At the r2SCAN+rVV10 level, AuGeTe (P2₁/c) shows an E above hull of 49 meV atom⁻¹, an E_coh of 3.47 eV/atom, a DOS at the Fermi level of 0.33 per eV per atom, a bare electronic specific heat coefficient γ of 2.31 mJ/(mol K²), a mass density of 8.86 g/cm^3 and a DFT+SOC formation energy of 0.000 eV/atom.
According to r2SCAN+rVV10, Y8Ge3CTe4 (R-3m) has an E above hull of 42 meV atom⁻¹, an E_coh of 5.35 eV/atom, a DOS at the Fermi level of 0.08 per eV per atom, a bare electronic specific heat coefficient γ of 2.9 mJ/(mol K²), a mass density of 5.77 g/cm^3 and a DFT+SOC formation energy of -1.307 eV/atom.
At the r2SCAN+rVV10 level, C₈H₈Cl₂N₄Zn (Ccce) shows a Cv (T = 50 K) of 60 J/(mol K), a Cv (T = 100 K) of 124 J/(mol K), a Cv (T = 200 K) of 186 J/(mol K), a Cv (T = 298 K) of 242 J/(mol K), a Cv (T = 600 K) of 375 J/(mol K) and a Cv (T = 1000 K) of 460 J/(mol K).
According to DFT (r2SCAN), AgIn₄Sn (Fddd) has an E above hull of 92 meV atom⁻¹, an E_coh of 2.56 eV/atom, a DOS at the Fermi level of 0.43 per eV per atom, a bare electronic specific heat coefficient γ of 6.06 mJ/(mol K²), a mass density of 7.60 g/cm^3 and a DFT+SOC formation energy of 0.060 eV/atom.
At the DFT (r2SCAN) level, CaCu2Al2 (I4/mmm) shows an E above hull of 109 meV atom⁻¹, an E_coh of 3.63 eV/atom, a DOS at the Fermi level of 0.46 per eV per atom, a bare electronic specific heat coefficient γ of 5.50 mJ/(mol K²) and a mass density of 4.02 g/cm^3.
According to DFT (r2SCAN), Al3Ga3P4As2 (P3m1) has a frequency of the lowest Γ-point optical mode (negative values denote imaginary frequencies) of 51.65 cm-1, an average linear thermal expansion coefficient at 300 K of 3.775 ppm/K, an average Grüneisen parameter at 300 K of 0.563, a heat capacity at constant pressure (300 K) of 259.4 J/(mol K) and a S(298.15 K) of 315.1 J/(mol K).
At the DFT (r2SCAN) level, ZrTiCuIn (P4mm) shows an E above hull of 96 meV atom⁻¹, an E_coh of 4.37 eV/atom, a DOS at the Fermi level of 0.47 per eV per atom, a bare electronic specific heat coefficient γ of 4.44 mJ/(mol K²) and a mass density of 7.24 g/cm^3.
According to PBEsol+DMFT, FeCo8 (I4/mmm) (-0.8% uniaxial strain along [100]) has an electronic specific heat coefficient Cel/T of 102.87 mJ/(mol K²).
At the DFT (r2SCAN) level, Li₂AgSbS₄ (I-4) shows a Cv (T = 50 K) of 53.6 J/(mol K), a Cv (T = 100 K) of 100.8 J/(mol K), a Cv (T = 200 K) of 157.6 J/(mol K), a Cv (T = 298 K) of 177.6 J/(mol K), a Cv (T = 600 K) of 193.6 J/(mol K) and a Cv (T = 1000 K) of 197.6 J/(mol K).
At the PBEsol+DMFT level, corundum-type vanadium sesquioxide (V2O3) (R-3c) (-2.4% biaxial strain in the (10-10) plane) shows an electronic specific heat coefficient Cel/T of 77.75 mJ/(mol K²).
According to DFT (r2SCAN), Ca₂Ga₇Al (P-4m2) has an E above hull of 6 meV atom⁻¹, an E_coh of 3.18 eV/atom, a DOS at the Fermi level of 0.20 per eV per atom, a bare electronic specific heat coefficient γ of 4.8 mJ/(mol K²) and a mass density of 4.99 g/cm^3.
According to PBEsol+DMFT, TiTaGaC (P-3m1) (on the lattice of HfTaGaC) has an electronic specific heat coefficient Cel/T of 4.080 mJ/(mol K²).
At the r2SCAN+rVV10, harmonic, at constant volume level, Tl₂PdAs₄Se₈ (P-1) shows an isochoric heat capacity at 298 K from r2SCAN harmonic lattice dynamics of 358 J/(mol K).
According to DFT (r2SCAN), Cr₃Fe₃SiAs₂ (P-62m) has an E above hull of 103 meV atom⁻¹, an E_coh of 4.05 eV/atom, a DOS at the Fermi level of 0.58 per eV per atom, a bare electronic specific heat coefficient γ of 12.33 mJ/(mol K²) and a mass density of 6.99 g/cm^3.
According to DFT (r2SCAN), MgCoSn₂ (Cmcm) has an E above hull of 100 meV atom⁻¹, an E_coh of 3.24 eV/atom, a DOS at the Fermi level of 0.38 per eV per atom, a bare electronic specific heat coefficient γ of 3.56 mJ/(mol K²), a mass density of 6.99 g/cm^3 and a DFT+SOC formation energy of 0.003 eV/atom.
At the PET-OMAD-S (machine-learned potential) level, Sr4SSe3 (P4/mmm) shows a S(298.15 K) of 315.76 J/(mol K).
At the PBEsol+SOC level, AlB2-type hafnium diboride shows an electron–phonon coupling constant λ of 0.12, a share of the total EPC constant due to the three lowest-frequency phonon branches of 51 %, a superconducting transition temperature of 0.00 K, an anisotropic superconducting transition temperature of 0.00 K, a γ (with electron-phonon mass enhancement) of 0.70 mJ/(K² mol of formula units) and a total density of states at EF (spin up + spin down) of 0.09 per eV per atom. In experiments on it, the Sommerfeld coefficient is 0.999 mJ/(mol K²).
At the r2SCAN, harmonic level, Sc2ZnN (Cmcm) (element: Zn) shows an ω_upper/ω_lower of the lowest phonon gap (r2SCAN, 1 if none) of 1.16, a r2SCAN zero-point vibrational energy of 49.7 meV atom⁻¹, a S_vib(298 K, r2SCAN) of 96.4 J/(mol K), a zinc phonon band centre ωav (r2SCAN) of 134 cm-1, a r²SCAN average force constant of zinc of 78 N/m and a r2SCAN rms vibrational amplitude of Zn per Cartesian direction at 0 K of 0.0473 Å.
According to PBEsol+DMFT, VFe₂Ni₂ (C2/m) (remark: not the ground state) has an electronic specific heat coefficient Cel/T of 35.680 mJ/(mol K²).
At the DFT (r2SCAN) level, Zr₂VS₄ (C2/m) shows an E above hull of 27 meV atom⁻¹, an E_coh of 5.66 eV/atom, a DOS at the Fermi level of 0.35 per eV per atom, a bare electronic specific heat coefficient γ of 5.81 mJ/(mol K²) and a mass density of 4.50 g/cm^3.
At the harmonic phonons in HSE06 (with PBEsol+U's Born charges) level, perovskite ScVO₃ shows a vibrational contribution to the entropy at T = 298 K at the HSE06 level of 82.5 J/(mol K), a harmonic vibrational specific heat Cv at T = 298 K calculated with HSE06 of 93.5 J/(mol K), a first phononic band gap edge ratio ω_top/ω_bottom from HSE06 (1 when there is no gap) of 1, a HSE06 highest zone-center phonon frequency without the non-analytical correction of 722 cm-1, a wavenumber of the largest imaginary mode at the HSE06 level (written as negative, 0 if absent) of 0 cm-1 and a lowest ω_opt(Γ) from HSE06 (< 0 if imaginary) of 111 cm-1.
At the DFT (r2SCAN) level, Zr₂Au₃Al₅ (Cmc2₁) shows an E above hull of 18 meV atom⁻¹, an E_coh of 4.55 eV/atom, a DOS at the Fermi level of 0.26 per eV per atom, a bare electronic specific heat coefficient γ of 6.2 mJ/(mol K²), a mass density of 8.56 g/cm^3 and a DFT+SOC formation energy of -0.623 eV/atom.
At the PET-OMAD-S (machine-learned potential) level, Ga₃AlBAs₅ (Imm2) shows a frequency of the lowest Γ-point optical mode (negative values denote imaginary frequencies) of 58.35 cm-1, an average linear thermal expansion coefficient at 300 K of 4.972 ppm/K, an average Grüneisen parameter at 300 K of 0.623, a heat capacity at constant pressure (300 K) of 223.5 J/(mol K) and a S(298.15 K) of 301.4 J/(mol K).
According to DFT (r2SCAN), AcPtAl₄Si₂ (P4/mmm) has an E above hull of 0.0 meV atom⁻¹, an E_coh of 4.79 eV/atom, a DOS at the Fermi level of 0.26 per eV per atom, a bare electronic specific heat coefficient γ of 4.88 mJ/(mol K²), a mass density of 6.42 g/cm^3 and a DFT+SOC formation energy of -0.673 eV/atom.